According to r²SCAN, Cd2ZnO3 [Cmc21] has a net moment of 0.00 μB/formula unit.
At the r²SCAN level, Na8SnGe7O12 [R3] shows a magnetic moment of 0.00 μB/formula unit.
According to r²SCAN+rVV10, Al3SbTe3 [Pmm2] has a magnetic moment of 0.00 μB per formula unit.
According to GAM, Mg2ScNi9 [R-3m] has a total spin moment of 2.72 μB per formula unit.
According to r²SCAN, Fe3Pd6Cu2 [C2/m] has a total spin moment of 11.40 μB per formula unit.
At the PBE+U level, Ag4FeCo3O8 [R-3m] (remark: another spin order may be lower) shows a net magnetic moment of 4.99 μB per formula unit.
At the r²SCAN+rVV10 level, PbBiS2F [P4/nmm] shows a total magnetic moment of 0.00 μB/formula unit.
According to r²SCAN+rVV10, CuNbN2 [R-3m] has a net magnetic moment of 0.00 μB per formula unit.
According to r²SCAN, Pt3AlO2 [P-3m1] (remark: the magnetic order is undecided) has a magnetic moment of 0.44 μB per formula unit.
At the r²SCAN level, LaMgCo4 [F-43m] shows a net magnetic moment of 5.30 μB/formula unit.
At the r²SCAN+rVV10 level, Lu4Nb3VO16 [P1] shows a total magnetic moment of 0.00 μB per formula unit.
According to r²SCAN, CoNi5Al2 [I4/mmm] has a net magnetic moment per formula unit of 3.0 μB.
At the r²SCAN level, LuAl3O6 [Pbca] shows a net magnetic moment of 0.00 μB/formula unit.
According to r²SCAN+rVV10, Bi2VSe4 [C2/m] has a net magnetic moment of 3.00 μB/formula unit.
At the r²SCAN level, CuAuGa2O4 [P-6m2] shows a net magnetic moment of 0.00 μB/formula unit.
At the LAK level, Sc2FeC2 [C2/m] (remark: other calculations of this phase find no net moment) shows a net moment of 1.81 μB/formula unit.